Computed values

## Ba₂CuGa₃In₄ (P4̄m2, No. 115)
DFT (r2SCAN) results
energy above hull: 57 meV/atom
cohesive energy: 3.04 eV/atom
states at Fermi level: 0.31 per eV per atom
unenhanced Sommerfeld coefficient: 7.4 mJ/(mol K²)
density: 6.53 g/cm³

## NbCo2Ni (R-3m)
PBEsol+DMFT results
electronic heat capacity coefficient γ: 14.156 mJ/(mol K²)

## CoNi₃Y₃ (C2/m, No. 12)
DFT (r2SCAN) results
energy above hull: 62 meV/atom
cohesive energy: 4.70 eV/atom
states at Fermi level: 0.64 per eV per atom
unenhanced Sommerfeld coefficient: 10.50 mJ/(mol K²)
density: 6.27 g/cm³

## AgCl₃Na (R3̄c, No. 167)
DFT (r2SCAN) results
energy above hull: 28 meV/atom
cohesive energy: 2.70 eV/atom
states at Fermi level: 0.33 per eV per atom
unenhanced Sommerfeld coefficient: 3.85 mJ/(mol K²)
density: 3.33 g/cm³